| crystal | symmetry | method | result |
|---|---|---|---|
| hexagonal Ta3CAs2 | P63/mmc, #194 | DFT-PBEsol | unit cell volume (Z = 2) 179.2 Å³ |
| monoclinic La4SbP2S | P2/m, #10 | DFT-r2SCAN | cell volume (Z = 1) 233.4 Å³ |